First-principles data

2H-MoSe2 (space group P63/mmc), As on Se's site by r2SCAN+rVV10 with HSE06 band edges (remark: The perfect crystal gains by a distortion that a defect or a carrier set off in another calculation, so it is probably unstable at 0 K, and these numbers are for the undistorted form) => (0/-) acceptor level above the valence band 0.10 eV, (0/-) acceptor level below the conduction band 1.38 eV
a-Ge33.33O66.67, F at the O position, averaged over sites by HSE (remark: this method failed its lab check; a learned potential made the glass) => (+/0) donor level above the valence band 3.94 eV, (+/0) donor level below the conduction band 1.28 eV, (0/-) acceptor level above the valence band 3.66 eV, (0/-) acceptor level below the conduction band 1.57 eV, (+/-) transition level above the valence band 3.80 eV, (+/-) transition level below the conduction band 1.42 eV
Rb2CuTaSe4 (space group #70), Dy at the Cu position by DD-RSH-CAM (remark: 4f levels left out) => (2+/+) double donor level above the valence band 0.76 eV, (2+/+) double donor level below the conduction band 3.07 eV, (+/0) donor level above the valence band 1.62 eV, (+/0) donor level below the conduction band 2.21 eV, (0/-) acceptor level above the valence band 3.16 eV, (0/-) acceptor level below the conduction band 0.67 eV
ScSb3Te6 (space group #166), Sb vacancy by HSE (remark: further charges may be stable) => (3+/+) transition level above the valence band 0.04 eV, (3+/+) transition level below the conduction band 0.98 eV, (+/3-) transition level above the valence band 0.46 eV, (+/3-) transition level below the conduction band 0.56 eV
GeAt4O12 (space group #2), N at the O position, Wyckoff position 2i (0.19, 0.04, 0.19) by HSE (remark: further charges may be stable) => (3+/2+) triple donor level above the valence band 1.17 eV, (3+/2+) triple donor level below the conduction band 2.13 eV, (2+/-) transition level above the valence band 1.33 eV, (2+/-) transition level below the conduction band 1.97 eV
Ba3InSe4Br (space group #140), Br vacancy by r2SCAN+rVV10 with HSE06 band edges => (+/-) transition level above the valence band 1.95 eV, (+/-) transition level below the conduction band 1.20 eV
Li2Mg2(SO4)3 (space group #60), O self-interstitial by HSE => (+/0) donor level above the valence band 1.74 eV, (+/0) donor level below the conduction band 6.03 eV, (0/-) acceptor level above the valence band 4.07 eV, (0/-) acceptor level below the conduction band 3.70 eV, (-/2-) double acceptor level above the valence band 4.15 eV, (-/2-) double acceptor level below the conduction band 3.62 eV
TmAcWO6 (space group #149), Mn at the W position by HSE (remark: 4f levels left out) => (2-/3-) triple acceptor level above the valence band 3.71 eV, (2-/3-) triple acceptor level below the conduction band 0.97 eV
YF3 (space group P-3c1), interstitial Y by DD-RSH-CAM => (3+/2+) triple donor level above the valence band 9.55 eV, (3+/2+) triple donor level below the conduction band 3.89 eV, (2+/+) double donor level above the valence band 10.02 eV, (2+/+) double donor level below the conduction band 3.43 eV, (+/0) donor level above the valence band 11.11 eV, (+/0) donor level below the conduction band 2.33 eV
HgCd3Te4 (space group #121), Cd self-interstitial by r2SCAN+rVV10 with HSE06 band edges (remark: further charges may be stable) => (2+/+) double donor level above the valence band 1.12 eV, (2+/+) double donor level below the conduction band 0.03 eV, (+/0) donor level above the valence band 1.14 eV, (+/0) donor level below the conduction band 0.01 eV
Ba3In2O6 (space group I4/mmm), Sn on In's site by r2SCAN with HSE06 band edges => (+/0) donor level above the valence band 2.09 eV, (+/0) donor level below the conduction band 0.01 eV
theta-Al2O3 (space group C2/m), Al vacancy by PBE0 (remark: v_Al(-3) may not be converged) => (2-/3-) triple acceptor level above the valence band 2.80 eV